Simulation summary

According to r2SCAN with HSE06 band edges, an oxygen vacancy in A-type dysprosium oxide (site 1a at 0 0 0) (remark: further charges may be stable) has a zero phonon line (hole capture at charge 0) of 3.77 eV, a mean phonon energy (hole capture at charge 0) of 47 meV and an emission peak if radiative (hole capture at charge 0) of 2.92 eV. According to r²SCAN, GdPdIn (P$\bar{6}$2m) has a states at the Fermi level per eV per atom of its element (Gd 5d) of 0.66, a states at the Fermi level per eV per atom of its element (Gd 4f) of 0.052, a states at the Fermi level per eV per atom of its element (Pd 4d) of 0.15, a states at the Fermi level per eV per atom of its element (In 5s) of 0.027 and a states at the Fermi level per eV per atom of its element (In 5p) of 0.57. According to HSE06, Cd5S3Te2 (I-4m2) (-2.25% uniaxial strain along [001], other dimensions held) (remark: without LO-TO splitting) has a highest zone-center phonon of 273 cm⁻¹. At the r2SCAN+DMFT at 600 K with a fixed double counting, paramagnetic level, KFeB3As (I4/mmm) (double counting: fixed, bands: r2scan, kelvin: 600) shows a paramagnet's gap by DMFT of 0.0 eV, a paramagnet's largest lasting local moment along one axis by DMFT of 2.13 μB and a largest instantaneous local moment along one axis by DMFT of 2.55 μB. At the r2SCAN+U+rVV10 level, SrCaCuO$_{2}$Br$_{2}$ (I4mm) shows a nearest neighbours (Cu–O) of 1.96 Å, a nearest neighbours (Ca–O) of 2.46 Å, a nearest neighbours (Sr–O) of 2.60 Å, a nearest neighbours (Cu–Br) of 2.88 Å and a nearest neighbours (Sr–Br) of 3.10 Å. At the r2SCAN+rVV10 level, La$_{4}$BiPSe$_{2}$ (P2/m) shows a formation energy of -1.91 eV per atom. At the r2SCAN+rVV10 level, melt-quenched amorphous B$_{64}$H$_{29}$N$_{7}$ (mass density 2.025 g cm⁻³) (remark: a learned potential made the glass) shows a pressure of 8.1 GPa. At the r2SCAN with spin–orbit coupling level, Ba$_{6}$Nb$_{2}$O$_{11}$ (P1) shows a valence spin splitting of 0.00 meV and a conduction spin splitting of 1 meV. At the r2SCAN+rVV10 level, C$_{3}$H$_{8}$N$_{10}$O$_{4}$ (P$\bar{1}$) shows a bulk modulus of 17 GPa. At the M08-SO level, Ag$_{2}$ZrCl$_{6}$ (R$\bar{3}$) (+2% biaxial strain in the (0001) plane, other dimensions held) shows a calculated band gap of 6.97 eV. According to r²SCAN, Ti$_{3}$Zn$_{2}$ (I4/mmm) has a plasma frequency of 3.67 eV, a rms Fermi velocity of 3.19 ×10⁵ m/s, a resistivity times mean free path of 13.1 ×10⁻¹⁶ Ω m², a lowest plasma frequency of 2.29 eV, a highest plasma frequency of 4.20 eV and a resistivity times mean free path along best axis of 9.89 ×10⁻¹⁶ Ω m². According to r²SCAN, Ni2TmGe2 (I4/mmm) has a unscreened plasma energy of free electrons of 5.06 eV, a least unscreened plasma energy over polarisations of 4.54 eV, a sunlight absorbed by an opaque piece of 44 %, a daylight through a 10 nm film of 41 % and a mean interband ε2 from 800 to 2500 nm of 24. At the r2SCAN+rVV10 level, AlB2-type ThNi$_{2}$ (10$\bar{1}$0) on an orthorhombic zirconium digermanide (021) substrate shows a work of separation of 3.89 J/m², a shortest distance across of 2.28 Å and a contact potential of -0.17 eV. According to r²SCAN, the hafnium silicate–iron monoantimonide interface (remark: a learned potential made the glass; this method failed a lab check: effective work function on HfO₂) has an effective work function of 4.802 eV. At the r2SCAN with HSE06 band edges level, tungsten on the scandium site in Sc$_{2}$WO$_{6}$ (P4$_{2}$/mnm) (remark: further charges may be stable) shows a unpaired electrons (charge +3) of 0.00, a unpaired electrons (charge 0) of 1 and a unpaired electrons (charge -1) of 2. At the r²SCAN level, LaAgZn (Imm2) shows a nearest neighbours (Ag–Zn) of 2.72 Å, a nearest neighbours (La–Zn) of 3.20 Å and a nearest neighbours (La–Ag) of 3.23 Å.